First-principles data

r2SCAN+rVV10 run on trigonal Ca2(CN2)F2 (space group P-3m1) finished: unit cell volume = 97.65 Å³, number of atoms in the cell = 7, volume per atom = 13.95 Å³